First-principles data

GAM run on Cd5Se4Te (R3m) finished: unit-cell volume (hexagonal axes) = 985.9 Å³, number of formula units Z = 3
DFT-PBEsol run on La3BaTe4 (Cmmm) finished: unit-cell volume = 549.6 Å³, number of formula units Z = 2
rev-vdW-DF2 run on NbWTe4 (P-6m2) finished: unit-cell volume = 156.0 Å³, number of atoms in the cell = 6, volume per atom = 25.99 Å³
DFT (r2SCAN) run on Li2MgGa (F-43m) finished: unit-cell volume (Z = 4) = 273.9 Å³
SCAN+rVV10 run on In2Se2BrI (Cm) finished: unit-cell volume (12 atoms) = 395.0 Å³
DFT (LDA) run on HfTe (I41md) finished: unit-cell volume = 180.1 Å³, number of formula units Z = 4, volume per atom = 22.51 Å³
DFT (r2SCAN) run on Li13CuZr7N14 (P3) finished: unit-cell volume (35 atoms) = 354.6 Å³
PET-OMat-S (machine-learned potential) run on bct tin (I4/mmm) (remark: doubtful: it relaxed to a cell whose proportions differ from the given one's by over 8%) finished: unit-cell volume (2 atoms) = 55.74 Å³